Within hybrid DFT (HSE06), monoclinic BiSbS2O6F2 (space group Pm) is found to have a unit-cell volume (12 atoms) of 212.4 Å³. chalcopyrite ZnSnP2 (space group I-42d) was studied in DFT-PBE, where its unit-cell volume equals 371.3 Å³ and its number of atoms in the cell equals 16. monoclinic ScSbO4 (space group P2/c) was studied in hybrid DFT (HSE06), where its unit-cell volume (Z = 2) equals 139.2 Å³ and its volume per atom equals 11.60 Å³. Within SG4, orthorhombic VTi2Si2Ge (space group Cmmm) is found to have a unit-cell volume (12 atoms) of 168.5 Å³ and a volume per atom of 14.05 Å³. Within DFT (LDA), monoclinic ReMo2S5Se (space group Cm) is found to have a unit-cell volume of 308.4 Å³, a number of formula units Z of 2 and a volume per atom of 17.13 Å³. monoclinic AlMn8Zr2Hf (space group Cm) was studied in DFT (r2SCAN), where its unit-cell volume equals 383.5 Å³ and its number of atoms in the cell equals 24. ZnAl2SnN4 (space group Pm) was studied in PET-MAD-S 1.6 (machine-learned potential), where its unit-cell volume (Z = 1) equals 95.24 Å³ and its volume per atom equals 11.90 Å³. Within DFT (LDA), hexagonal AuYSi (space group P6_3mc) (remark: doubtful: it relaxed to a cell whose proportions differ from the given one's by over 8%) is found to have a unit-cell volume of 115.7 Å³ and a number of formula units Z of 2. rhombohedral PuHCl (space group R-3m) was studied in r2SCAN+rVV10, where its unit-cell volume (hexagonal axes) equals 358.9 Å³ and its number of atoms in the cell equals 18. orthorhombic CuSrSbS3 (space group Pmn2_1) was studied in r2SCAN+rVV10, where its unit-cell volume (Z = 4) equals 550.6 Å³ and its volume per atom equals 22.94 Å³. Within SCAN, cubic PdZnSc2 (space group Fm-3m) is found to have a unit-cell volume (Z = 4) of 287.9 Å³. tetragonal Cr2NiS4 (space group I4_1/amd) was studied in DFT (r2SCAN), where its unit-cell volume (28 atoms) equals 471.5 Å³. Within MACE-MPA-0 (machine-learned potential), Hf3Zr2N5 (space group I4/mmm) is found to have a unit-cell volume of 237.9 Å³, a number of formula units Z of 2 and a volume per atom of 11.90 Å³. tetragonal Sc2Sr3O5S (space group P4/mmm) was studied in AM05, where its unit-cell volume (Z = 1) equals 176.6 Å³. trigonal Ga4TeSe2S (space group P3m1) was studied in PBE+D3(BJ), where its unit-cell volume equals 200.1 Å³ and its number of formula units Z equals 1. Within DFT-PBE, Mn4Pt5 (space group I4/mmm) is found to have a unit-cell volume (18 atoms) of 264.6 Å³.